Calculated properties

1. SrCaAu₃ (space group #63): DFT (r2SCAN) per-atom electron population of the occupied Au(5d) states 9.8, barycentre of the filled part of the Au 5d band referenced to the Fermi energy -4.56 eV
2. 1L-GeSe on a VSe₂ electrode: r²SCAN+rVV10 with HSE06 band edges (remark: this method failed a lab check: a barrier's change between two contacts, against spectra) Schottky barrier Φn 1.681 eV, Schottky barrier Φp 0.189 eV
3. SrMg₂N₂ (space group #164), n-type carriers: HSE06 with spin–orbit coupling maximum power factor per unit relaxation time (PF/τ) for Seebeck magnitudes ≥ 100 μV/K at 300 K 10 ×10¹⁰ W/(m K² s)
4. CsTbCdSe₃ (space group #63): hybrid DFT (HSE06) (remark: 4f levels left out) computed minimum direct band gap 3.10 eV [lab value: band gap 2.6 eV (single crystal, (001) face)]
5. SrBiO₃ (space group #12): hybrid DFT (HSE06) computed band gap Eg 1.06 eV
6. TaN(112̄0) (P6̄m2)/γ-Ca₂GeO₄(010) junction: r²SCAN+rVV10 minimum distance across the interface d_min 2.03 Å, potential step due to the interface dipole 2.64 eV
7. Ti₄MnSe₈ (space group #166), Sn replacing Ti (site 2 of 2), 1 of 16 replaced: DFT (r2SCAN) (remark: doubtful) average DOS within approximately ±0.4 eV of the Fermi level 0.423 states/eV per atom, degree of spin polarisation around EF 28.28 %, total magnetization of the cell 25.57 μ_B
8. BaLa₄O₆ (space group #12): DFT (r2SCAN) ρ 6.64 g/cm^3, E_hull (compound itself excluded from the hull) 79 meV per atom, E_coh per atom 6.43 eV atom⁻¹, Fermi-level density of states 0.17 per eV per atom